Computed values

Within r2SCAN+rVV10 with HSE06 band edges, W0.75Mo0.25S2/ZrSeS bilayer is found to have a conduction-band edge of W0.75Mo0.25S2 above that of ZrSeS of 0.921 eV. W0.25Mo0.75Se2/MoS2 bilayer was studied in r2SCAN+rVV10 with HSE06 band edges, where its conduction-band edge of W0.25Mo0.75Se2 above that of MoS2 equals 0.389 eV. WTe2 on SnS was studied in r2SCAN+rVV10 with HSE06 band edges, where its conduction-band edge of WTe2 above that of SnS equals -0.681 eV. MoSe2/MoS2 bilayer was studied in r2SCAN+rVV10 with HSE06 band edges, where its conduction-band edge of MoSe2 above that of MoS2 equals 0.336 eV.